DFT results

r²SCAN with spin–orbit coupling gives hexagonal F6Ga3O6RbSe2 [P6_3mc] an electronic band gap at the r2SCAN+SOC level of 5.80 eV.